Simulation summary

* C2H5S2Cl9 (No. 1): r2SCAN+D3 unit cell volume 381.6 Å³, number of formula units Z 1
* AlCuHf2 (No. 156): SevenNet-0 (machine-learned potential) unit cell volume (Z = 1) 73.96 Å³, volume per atom 18.49 Å³
* PbFCl-type lanthanum fluorosulfide: r2SCAN meta-GGA unit cell volume 114.2 Å³, number of formula units Z 2
* GaZnSc2 (No. 225): PET-OMAD-S (machine-learned potential) unit cell volume 287.8 Å³, number of formula units Z 4